MgZn2SSeTe (P1, no. 1) by r²SCAN → unit cell volume (Z = 2) 295.6 Å³
La6Si2PBr3 (C2/m) by r2SCAN+rVV10 → unit cell volume 712.1 Å³, number of atoms in the cell 24
BaAl$_{2}$Zn$_{2}$ intermetallic (I4/mmm) by HSE → conventional cell volume (Z = 2) 226.4 Å³
BaSr5ZrO8 (Immm) by HSE → unit cell volume (Z = 2) 539.2 Å³
zircon-type scandium phosphate by PET-OMat-S (machine-learned potential) → conventional cell volume (Z = 4) 259.1 Å³, volume per atom 10.80 Å³
rhombohedral Ir$_{3}$Te$_{8}$ by PET-OMAD-S (machine-learned potential) → cell volume V (hexagonal axes) 796.5 Å³, number of formula units Z 3
barium tantalum oxide Ba$_{2}$TaO$_{5}$ (P1) by r²SCAN → cell volume V (16 atoms) 261.0 Å³
Ba3Bi2Zn2Sc2O5 (I4/mmm) by r²SCAN → cell volume (28 atoms) 550.8 Å³
IrPdZnIn intermetallic (F$\bar{4}$3m) by r²SCAN → unit-cell volume 247.4 Å³, number of formula units Z 4
YScN2 (Fd-3m) by GGA-PBEsol → volume of the unit cell 814.4 Å³, number of atoms in the cell 64
Hf4Ir2Pd2Sn2SbAs (R3m) by r²SCAN → conventional cell volume (hexagonal axes, 36 atoms) 736.9 Å³
K4InBrCl4 (Cm) by GGA-PBEsol → cell volume V (Z = 2) 629.6 Å³